Calculated properties

formula; symmetry; case; method; result; experimental value
B3PAsSb; Cm; +1.6% uniaxial strain along [100]; PBEsol; "E(ε) − E(0) 3.399 meV/atom; uniaxial stress σ (positive in tension) 4.825 GPa"; -
BaGeAs2O8; C2/m; +1.6% biaxial strain in the (001) plane, other dimensions held; HSE12; "theoretical Eg^dir 5.475 eV; median of the energy distribution of optical transitions 12.68 eV"; -
MgLiBN2; I-4m2, no. 119; -; HSE06+D3; "theoretical min. direct gap 4.75 eV; crystal density 1.89 g/cc; decomposition energy (negative if stable) 54 meV/atom"; MgLiBN2 (tetragonal): density = 1.81 g/cm³ (X-ray density)
C12H12S4; P21/c, no. 14; under 4 GPa pressure; rVV10; harmonic average of the effective mass of holes over crystal directions 0.678 m_e; -